compound; space group; method; result
Rh2CaB2; Fddd; r2SCAN meta-GGA; "unscreened intraband plasma energy 2.40 eV; minimum Drude plasma frequency over polarization directions 1.93 eV; lowest plasmon energy ħω_pl 13.11 eV; solar energy absorption of an opaque layer 50 %; VLT (10 nm film) 23 %; hyperbolic spectral bandwidth Δ(ħω) 0.00 eV"
Zr4C2BiS; P-6m2; r2SCAN meta-GGA; "unscreened intraband plasma energy 4.28 eV; minimum Drude plasma frequency over polarization directions 2.45 eV; lowest plasmon energy ħω_pl 19.06 eV; LSPR quality factor −ε′/ε″ (λ = 633 nm) 0.12; solar energy absorption of an opaque layer 43 %; VLT (10 nm film) 31 %"
U4C2N; R-3m; r2SCAN meta-GGA; "unscreened intraband plasma energy 3.00 eV; minimum Drude plasma frequency over polarization directions 2.46 eV; lowest plasmon energy ħω_pl 16.44 eV; solar energy absorption of an opaque layer 50 %; VLT (10 nm film) 25 %; hyperbolic spectral bandwidth Δ(ħω) 0.00 eV"
AlGaZnHf; Pmmm; r2SCAN meta-GGA; "unscreened intraband plasma energy 6.01 eV; minimum Drude plasma frequency over polarization directions 5.91 eV; lowest plasmon energy ħω_pl 16.07 eV; solar energy absorption of an opaque layer 44 %; VLT (10 nm film) 18 %; hyperbolic spectral bandwidth Δ(ħω) 0.00 eV"
ZnRhSr3; Pmmn; r2SCAN meta-GGA; "unscreened intraband plasma energy 3.12 eV; minimum Drude plasma frequency over polarization directions 2.44 eV; lowest plasmon energy ħω_pl 6.05 eV; LSPR quality factor −ε′/ε″ (λ = 633 nm) 0.11; solar energy absorption of an opaque layer 45 %; VLT (10 nm film) 33 %"
Ga2Pd8P; P4/mmm; r2SCAN meta-GGA; "unscreened intraband plasma energy 3.59 eV; minimum Drude plasma frequency over polarization directions 3.07 eV; LSPR quality factor −ε′/ε″ (λ = 633 nm) 0.27; solar energy absorption of an opaque layer 38 %; VLT (10 nm film) 17 %; hyperbolic spectral bandwidth Δ(ħω) 0.00 eV"
BaIr2GaGe; P4/nmm; r2SCAN meta-GGA; "unscreened intraband plasma energy 3.72 eV; minimum Drude plasma frequency over polarization directions 3.44 eV; lowest plasmon energy ħω_pl 12.65 eV; solar energy absorption of an opaque layer 45 %; VLT (10 nm film) 27 %; hyperbolic spectral bandwidth Δ(ħω) 0.00 eV"
Ga2RhNi; P4/mmm; r2SCAN meta-GGA; "unscreened intraband plasma energy 5.19 eV; minimum Drude plasma frequency over polarization directions 4.65 eV; lowest plasmon energy ħω_pl 18.91 eV; LSPR quality factor −ε′/ε″ (λ = 633 nm) 0.08; solar energy absorption of an opaque layer 42 %; VLT (10 nm film) 36 %"